Simulation summary

Within DFT-r2SCAN, V5S8 [C2/m] (+1.5% biaxial strain in the (100) plane, other dimensions held) is found to have a magnetic moment per atom of 0.69 μ_B/atom.

Mn2FeGe3 [Cmmm] was studied in DFT-r2SCAN, where its magnetic moment per atom equals 1.03 μ_B/atom.

MnGe4S5 [I4, no. 79] (alternating spin-up and spin-down (101) planes) was studied in DFT-HSE06, where its magnetic moment per atom equals 0.00 μ_B/atom.

Within r2SCAN+rVV10, ZnAl2TaS6 (zinc aluminum tantalum sulfide) [P2/m, no. 10] (remark: the magnetic order is undecided) is found to have a magnetic moment per atom of 0.02 μ_B/atom.

Within DFT-r2SCAN, Ba5AlI4 (barium aluminum iodide) [I4/m, no. 87] is found to have a magnetic moment per atom of 0.00 μ_B/atom.

Within DFT-r2SCAN, Sr2MgRuO6 (strontium magnesium ruthenium oxide) [R-3, no. 148] is found to have a magnetic moment per atom of 0.20 μ_B/atom.

Sr2CuSi2O7 [P-421m, no. 113] was studied in DFT-r2SCAN, where its magnetic moment per atom equals 0.00 μ_B/atom.

Within HSEsol, InSn2I5 (indium tin iodide) [I4/mcm, no. 140] is found to have a magnetic moment per atom of 0.00 μ_B/atom.

NiTc2O8 (nickel technetium oxide) [P-3c1, no. 165] was studied in r2SCAN+U (remark: the magnetic order is undecided), where its magnetic moment per atom equals 0.18 μ_B/atom.

La4Fe3IrSi4 (lanthanum iron iridium silicide) [P-4m2, no. 115] was studied in DFT-r2SCAN, where its magnetic moment per atom equals 0.01 μ_B/atom.

the Sc-Ti-Al compound Sc4TiAl3 [P4/mmm, no. 123] was studied in DFT-r2SCAN, where its magnetic moment per atom equals 0.45 μ_B/atom.

La2MnAuC (lanthanum manganese gold carbide) [P4/mmm, no. 123] was studied in DFT-r2SCAN, where its magnetic moment per atom equals 0.00 μ_B/atom.